Computed values

r2SCAN+rVV10 run on K2SrHfTe4 (space group P2/m) finished: computed bandgap = 0.64 eV
HSE06 run on silicon-I, (F_i + Al_Si) complex finished: association energy (positive = bound) for (Al_Si–F_i)⁰ from Al_Si¹⁻ + F_i¹⁺ = 1.27 eV
evGW0@PBEsol run on CdY2SiO6 (space group R-3) finished: computed bandgap = 5.33 eV
r²SCAN run on (10-10)-oriented Sc5Sn3 surface (space group P6_3/mcm), outermost layer Sn, subsurface Sc finished: vacuum work function = 4.50 eV
r²SCAN run on Hf6Zn7 (space group R-3m) finished: per-atom electron population of the occupied Hf(5d) states = 3.4, EF-referenced center of mass of the occupied Hf 5d partial DOS = -1.58 eV, per-atom electron population of the occupied Zn(3d) states = 9.9, EF-referenced center of mass of the occupied Zn 3d partial DOS = -7.32 eV
r2SCAN+U run on quadruple perovskite TbCu3Fe4O12 finished: conduction-band effective mass = 14.00 m₀
PBEsol+DMFT run on Co2AgAl2 (space group I4/mmm) finished: largest lasting magnetic moment of any d shell in the paramagnetic regime = 0.545 μ_B, largest instantaneous d-shell moment m_inst = 1.458 μ_B, quasiparticle mass renormalisation = 2.048
r²SCAN run on BaSr2(PO4)2 (space group R-3m) finished: Sr quadrupolar coupling constant CQ (absolute value) = 11.3 MHz, Sr NQR frequency ν_NQR (highest line) = 1.88 MHz, EFG Vzz (P) = -0.79 ×10²¹ V/m², phosphorus electric field gradient (EFG) asymmetry parameter = 0.00